{"formula": "monoclinic chromium cobalt telluride Cr3CoTe8", "sg": "C2/m, #12", "case": "atomically thin sheet, 1L nanosheet", "xc": "rVV10", "formation enthalpy [eV atom⁻¹]": 0.03}
{"formula": "monoclinic scandium hafnium phosphide Sc5HfP6", "sg": "C2/m, #12", "xc": "r2SCAN", "elastic constant C11 [GPa]": 209, "elastic constant C12 [GPa]": 54.1, "elastic constant C13 [GPa]": 67.7, "elastic constant C22 [GPa]": 209, "elastic constant C23 [GPa]": 67.9, "elastic constant C33 [GPa]": 195}
{"formula": "tetragonal intermetallic Mg5Pd4Pt", "sg": "P4/mmm, #123", "xc": "r2SCAN", "remark": "elastically unstable", "elastic constant C11 [GPa]": 111, "elastic constant C12 [GPa]": 128, "elastic constant C13 [GPa]": 85.5, "elastic constant C33 [GPa]": 166, "elastic constant C44 [GPa]": 61.0, "elastic constant C66 [GPa]": 73.4}
{"formula": "ZrGe", "sg": "Cmcm", "case": "(010) surface, 20.1 Å film", "xc": "HSE06", "calculated energy gap [eV]": 0.00, "experimental value": "bulk ZrGe (Pnma): band gap 0 eV (metallic, no gap)"}
{"formula": "rhombohedral ordered Mg0.5Zn0.5Se", "sg": "R3m, #160", "case": "selenium vacancy defect, on the 3a site, fractional coordinates 0, 0, 0.13", "xc": "r2SCAN+rVV10 with HSE06 band edges", "remark": "further charges may be stable", "ZPL position for hole capture by a center of charge 0 [eV]": 1.44, "reorganization energy for hole capture by the q = 0 defect [eV]": 1.29, "average phonon energy for hole capture in charge state 0 [meV]": 12, "lower bound to the Huang-Rhys S factor for hole capture at a centre in charge state 0": 103.6, "classical nonradiative hole-trapping barrier (defect charge 0 before capture) [eV]": 0.00}
{"formula": "rhombohedral potassium lanthanum thallium iodide KLaTl2I6", "sg": "R3, #146", "xc": "r2SCAN", "lowest optical phonon frequency at Γ (imaginary shown as negative) [cm-1]": 22.83, "⟨ε_∞⟩": 3.703, "n_avg (long-wavelength limit, mean over directions)": 1.924, "signed birefringence (n_ε − n_ω)": -0.027}
{"formula": "orthorhombic LiZnSO4F (101) surface", "sg": "Pnma, #62", "case": "O (out of S2O2) termination above SF (out of SOF) and O, from the bulk band edges", "xc": "r2SCAN", "E_vac − E_CBM [eV]": 3.45}
{"formula": "Co2N", "sg": "Cmmm", "xc": "r2SCAN", "volumetric mass density [g/cm^3]": 7.72, "E_compound − E_competing phases [meV per atom]": 183, "atomization energy per atom [eV atom⁻¹]": 4.57, "electronic density of states at the Fermi level N(E_F) [per eV per atom]": 0.59, "experimental value": "Co2N (Pnnm): density 7.66 g/cm³ (X-ray density)"}
{"formula": "tetragonal copper cadmium selenide Cu2CdSe4", "sg": "I4_1/a, #88", "xc": "HSEsol", "calculated energy gap [eV]": 0.00}
{"formula": "triclinic In2O5P", "sg": "P-1, #2", "case": "electron carriers", "xc": "r2SCAN + spin-orbit coupling", "(S²σ/τ)_max at room temperature [×10¹⁰ W/(m K² s)]": 5.7, "(S²σ/τ)_max at T = 600 K [×10¹⁰ W/(m K² s)]": 16, "(S²σ/τ)_max at T = 900 K [×10¹⁰ W/(m K² s)]": 26}
{"formula": "Cs3Al2Bi3", "sg": "P21/m", "xc": "r2SCAN shifted to the HSE06 gap + spin-orbit coupling", "n_∞": 3.19, "clamped-ion dielectric permittivity ε(∞)": 10.2, "index of refraction n for 589 nm light": 3.60, "birefringence in the long-wavelength limit": 0.401, "Δn at 589 nm": 0.355, "energy at which direct absorption first reaches 1 per micrometre [eV]": 0.96}
{"formula": "Ca3Pd2Ag", "sg": "Cmmm", "xc": "r2SCAN", "maximum ρλ over the transport axes [×10⁻¹⁶ Ω m²]": 20.5}
{"formula": "orthorhombic magnesium nickel arsenide MgNi5As2", "sg": "Immm, #71", "xc": "r2SCAN", "elastic constant C11 [GPa]": 175, "elastic constant C12 [GPa]": 105, "elastic constant C13 [GPa]": 121, "elastic constant C22 [GPa]": 301, "elastic constant C23 [GPa]": 115, "elastic constant C33 [GPa]": 201}
{"formula": "rock-salt BaO", "case": "uniaxial strain ∥ [001]: +0.8%", "xc": "HSE06", "volumetric mass density [g/cm^3]": 5.997, "average nearest-neighbour interatomic distance [Å]": 2.760, "shortest O–X distance (X in the first shell) [Å]": 2.760, "d_max from O to its first coordination shell [Å]": 2.788, "mean transverse strain ε_trans [%]": -0.222, "experimental value": "unstrained BaO (cubic, Fm-3m): density 5.992 g/cm³ (single crystal, 298 K)"}
{"formula": "orthorhombic C2O2Cl2", "sg": "Pbca, #61", "xc": "r2SCAN+rVV10", "2p orbital population per C atom (occupied states)": 2.0, "VBM-referenced center of mass of the occupied C 2p partial DOS [eV]": -6.06, "2p orbital population per O atom (occupied states)": 4.5, "VBM-referenced center of mass of the occupied O 2p partial DOS [eV]": -3.62, "3p orbital population per Cl atom (occupied states)": 5.0, "VBM-referenced center of mass of the occupied Cl 3p partial DOS [eV]": -2.03}
{"formula": "monoclinic C7H8CdN4O5S", "sg": "P2_1, #4", "xc": "r2SCAN+rVV10", "electron effective mass m* [m_0]": 3.60}